Computed values

r²SCAN run on SnGe3 in R3m, No. 160, under 1.5 GPa pressure finished: relative change in volume ΔV/V0 = -2.307 %
r²SCAN run on CuSnSb2 in I-42d, No. 122, under 1.5 GPa pressure finished: relative change in volume ΔV/V0 = -2.593 %
r²SCAN run on PtNi2Si4 in R-3m, No. 166, under 3 GPa pressure finished: relative change in volume ΔV/V0 = -1.584 %
r²SCAN run on HfWCSi in R3m, No. 160, under 10 GPa pressure finished: relative change in volume ΔV/V0 = -4.438 %